First-principles data

CoPdGe₂ (Pmc2₁, no. 26) | DFT-r2SCAN (remark: metallic, and in good metals electrons carry most of the heat) | Pugh's ductility index (B/G) 1.82 | v_l 5.20 km/s | shear-wave speed c_s 2.93 km/s | Debye velocity 3.25 km/s | Debye temperature 397 K | theoretical minimum κ_L 1.0 W/m·K
InHCl₂ (R3̄m, no. 166) | DFT-PBEsol | lowest q = 0 optical phonon frequency ν_opt (minus sign if imaginary) 25.57 cm⁻¹ | ε_∞ (isotropic average) 3.107 | long-wavelength index of refraction (isotropic average) 1.763 | birefringence Δn (n_e − n_o) 0.077
amorphous La2Si2O7, Y on La's site, mean over sites | DFT-r2SCAN (remark: the same calculation in HSE06 failed its lab check; a learned potential made the glass) | transition level ε(+1/0) measured from the VBM 0.17 eV | transition level ε(0/−1) measured from the VBM 4.45 eV
Ni₃ZnGa₂ (P4/mmm, no. 123) | DFT-r2SCAN | interband imaginary permittivity ε″ at 0.5 eV 29 | interband imaginary permittivity ε″ at 0.75 eV 9.5 | interband imaginary permittivity ε″ at 1 eV 6.2 | interband imaginary permittivity ε″ at 1.25 eV 7.2 | interband imaginary permittivity ε″ at 1.5 eV 8.8 | interband imaginary permittivity ε″ at 2 eV 9.0
ErCu₃S₃ (R3̄, no. 148) | DFT-r2SCAN (remark: 4f moments left out) | magnetization M 0.00 Bohr magnetons per atom
PtSeO3 (P21/m), electrons | HSE06 + spin-orbit coupling | Seebeck coefficient α for a doping density of 1e+18/cm³ at 900 K -770 uV/K | Seebeck coefficient α for a doping density of 1e+19/cm³ at 900 K -571 uV/K | Seebeck coefficient α for a doping density of 1e+20/cm³ at 900 K -374 uV/K | Seebeck coefficient α for a doping density of 1e+21/cm³ at 900 K -189 uV/K
HfTi₃Se (Pnma, no. 62) | DFT-r2SCAN | Ti–Se nearest-neighbor distance 2.59 angstrom | Hf–Se nearest-neighbor distance 2.81 angstrom
PbZnCo2F8 (P2/m) | r2SCAN+U | DOS effective mass m_d* of the conduction band 38 mₑ | effective density of states in the conduction band at 300 K 5.8e+21 per cm³ | CB1–CB2 separation within the CBM spin channel 0.03 eV | effective mass of holes 3.1 mₑ | density-of-states mass m_d* for holes 3.0 mₑ | effective density of states at the valence band edge at 300 K 1.3e+20 per cm³
Fr2TlAlF6 (Fm-3m) | DFT-PBEsol | hole effective mass m_h* harmonically averaged over directions 3.633 mₑ | modulus of rigidity (Hill average) 15.66 GPa | Young's modulus E in the Hill approximation 41.69 GPa | single-crystal elastic constant C11 67.79 GPa | single-crystal elastic constant C12 27.72 GPa
SrPd(PO₄)₂ (C2/c, no. 15) | DFT-r2SCAN | V/N 12.7 Å³ per atom
HfNb₂Ge, (001)-oriented film, ≈8-Å-thick layer with the outermost Nb substituted by Zr, indices in the ordered crystal's lattice basis | HSE12s | average DOS within approximately ±0.2 eV of the Fermi level 0.839 states/eV per atom
Sr₂YMg₉ (R3̄m, no. 166) | DFT-r2SCAN | E_form -0.04 eV per atom